Calculated properties

At the r²SCAN level, SrNi<sub>2</sub>Rh<sub>3</sub> [P6/mmm] shows a cell volume (Z = 1) of 96.36 Å³.